Ba<sub>2</sub>TeSe<sub>2</sub> (No. 139), Cl<sub>Se</sub> / HSE06 hybrid DFT (remark: further charges may be stable) / (−1/+1) CTL above the VBM: 1.24 eV / (−1/+1) CTL below the CBM: 0.72 eV
Nb<sub>4</sub>AlC<sub>3</sub>(0001) [P6<sub>3</sub>/mmc] on top of GdInO<sub>3</sub>(11-20) [P6<sub>3</sub>cm] / r2SCAN+rVV10 with HSE06 band edges (remark: this method failed a lab check: a barrier's change between two metals on one substrate; 4f levels left out) / n-type SBH: 0.20 eV / p-type SBH: 3.34 eV
half-Heusler FeTiTe / r2SCAN meta-GGA / highest linear electro-optical (Pockels) coefficient: 1.89 pm/V / (n³r)_max: 159 pm/V / largest n³r divided by the dielectric constant along the field: 4.50 pm/V / refraction index: 4.384
NdTe(100) [Fm-3m] deposited on Na(100) [Im-3m] / r2SCAN+rVV10 / work of separation per unit area: 0.412 J/m2 / shortest interatomic distance across the interface: 3.04 angstrom / work function of NdTe minus that of Na: 0.609 eV